tetragonal Na<sub>5</sub>Pr<sub>4</sub>Ge<sub>4</sub>O<sub>16</sub>F (I-4) (at a temperature of 300 K) was studied in DFT (r2SCAN), where its lattice thermal conductivity along the a axis within a single 100 nm grain equals 0.95 W/m·K, its lattice thermal conductivity along the b axis within a single 100 nm grain equals 0.95 W/m·K and its c-axis lattice thermal conductivity of a single 100 nm grain equals 1.3 W/m·K.
Within DFT (r2SCAN), triclinic Rb<sub>2</sub>Li<sub>2</sub>SiO<sub>4</sub> (P-1) is found to have a frequency of the highest polar LO mode of 996 cm^-1.
orthorhombic magnesium orthogermanate (Imma) (at a temperature of 300 K) was studied in DFT (r2SCAN), where its third-order anharmonic force in classically sampled thermal configurations as a percent of the harmonic force equals 14, its four-phonon percentage of the total scattering rate of heat-carrying phonons equals 3 and its 100 × κ<sub>C</sub>/(κ<sub>P</sub> + κ<sub>C</sub>) equals 3.
Within r2SCAN+rVV10 with HSE06 band edges, RbMnF<sub>3</sub>(100) (Pm-3m) on top of Sr<sub>2</sub>ZnN<sub>2</sub>(001) (I4/mmm) is found to have a hole barrier from RbMnF<sub>3</sub> into Sr<sub>2</sub>ZnN<sub>2</sub> of -2.44 eV and an electron barrier from Sr<sub>2</sub>ZnN<sub>2</sub> into RbMnF<sub>3</sub> of 1.43 eV.
Within DFT (r2SCAN), trigonal CaLaPt<sub>2</sub>Zn<sub>2</sub> (P-3m1) is found to have an average partial charge on calcium by Bader partitioning of 1.41 e, an average partial charge on lanthanum by Bader partitioning of 1.61 e, an average partial charge on platinum by Bader partitioning of -1.53 e and an average partial charge on zinc by Bader partitioning of 0.02 e.
Sc3InS6 (R3) was studied in DFT (r2SCAN), where its ΔH<sub>f</sub> equals -1.79 eV atom⁻¹.
A Sr vacancy in beta-distrontium silicate (site multiplicity 4, Wyckoff letter e, coordinates 0.31 0.16 0.08) was studied in hybrid DFT (HSE06), where its 300 K emission peak width (FWHM) for capture of a CBM electron by the -1 charge state equals 0.86 eV.
Within DFT (r2SCAN), orthorhombic Sr<sub>2</sub>Ca<sub>5</sub>Sn<sub>3</sub>N<sub>2</sub> (Cmmm) is found to have an imaginary dielectric function ε<sub>2</sub> (interband only) at 3 eV of 11 and an imaginary dielectric function ε<sub>2</sub> (interband only) at 5 eV of 4.8.
Within DFT (r2SCAN), Y6Ge2As3Se (C2/m) is found to have a mean interband ε″ (800–2500 nm) of 15.
the orthorhombic PdPtSe<sub>2</sub>(011) surface (Pmmm) was studied in DFT (r2SCAN), where its electron work function equals 5.38 eV.
Sc5Ag3 (P4/mmm) was studied in DFT (r2SCAN) (remark: the magnetic order is undecided), where its maximum local magnetic moment equals 0.44 μ_B, its spontaneous magnetization equals 0.00 T, its absolute spin polarisation at the Fermi level equals 0.00 % and its energy by which FM order is favored over the best competing order equals -3 meV per magnetic atom.
Within DFT (r2SCAN), tetragonal KNa<sub>2</sub>CuO<sub>2</sub> (I4mm) is found to have a density of 2.98 g/cm³.
Within r2SCAN+rVV10, In4BrCl3 (Pmn21) is found to have a convex hull distance ΔE<sub>hull</sub> of 31 meV per atom, a cohesive energy of 2.91 eV atom⁻¹ and a density of 4.43 g/cm³.
Within DFT (r2SCAN), cubic Y<sub>4</sub>Ir<sub>7</sub>Sn<sub>6</sub> (Im-3m) is found to have a Sn 5p electron count per atom (filled states) of 2.8 and a Sn 5p-band center vs. E<sub>F</sub> (occupied states) of -3.45 eV.
Tl2ZrCl4IBr (Cm) (+1.5% biaxial strain in the (001) plane) was studied in vdW-DF3-opt1, where its atomic volume equals 30.2 Å³ per atom.
Within r2SCANh, HgTiO3 (R3c) is found to have an atomic volume of 11.4 Å³ per atom.